Simulation summary

Crystal  Space group  Functional  Result
TaO2F  P21/c  r2SCAN+rVV10  cell volume (16 atoms) 197.0 Å³
Cd5SeS4  R3m  HSE06  cell volume (hexagonal axes, 30 atoms) 785.1 Å³
CdHfO3 (cadmium hafnate)  R3c  HSE06  unit cell volume (hexagonal axes) 383.5 Å³; number of formula units Z 6; volume per atom 12.78 Å³
Ti3Co2Al3  P-62m  r2SCAN  unit cell volume (8 atoms) 115.7 Å³; volume per atom 14.47 Å³
BaPtZnGe2  I-4m2  r2SCAN  cell volume V (10 atoms) 215.1 Å³
SrCu2SiS4  I-42m  PET-MAD-S 1.6 (machine-learned potential)  volume of the conventional unit cell 313.9 Å³; number of formula units Z 2
Ti3GeN4O2  P1  r2SCAN  unit cell volume (Z = 1) 158.4 Å³
In7Sn3  C2/m  r2SCAN  unit-cell volume 560.6 Å³; number of atoms in the cell 20